Computed values

* tetragonal Ti2Au2In [P4/mbm]: r2SCAN quadrupole coupling size (In) 80.5 MHz, highest NQR line (In) 13.4 MHz
* orthorhombic CaNi2AsN [Cmcm]: r2SCAN quadrupole coupling size (Ni) 11.4 MHz, highest NQR line (Ni) 6.19 MHz, field gradient Vzz (As) 0.46 ×10²¹ V/m², field gradient's asymmetry (As) 0.90, quadrupole coupling size (As) 3.47 MHz, highest NQR line (As) 1.95 MHz
* CsKCuAs [P21/m]: r2SCAN+rVV10 quadrupole coupling size (K) 0.693 MHz, highest NQR line (K) 0.386 MHz, field gradient Vzz (Cu) -9.81 ×10²¹ V/m², field gradient's asymmetry (Cu) 0.04, quadrupole coupling size (Cu) 52.2 MHz, highest NQR line (Cu) 26.1 MHz
* CaMgO2 [Pnma]: r2SCAN quadrupole coupling size (Mg) 4.93 MHz, highest NQR line (Mg) 1.36 MHz